First-principles data

## BaAu2P4 in Fddd
perturbation theory (r2SCAN) results
ε∞ used in AMSET: 11.3

## lithium borocarbide in P6_3/mmc
perturbation theory (r2SCAN) results
ε∞ used in AMSET: 10.2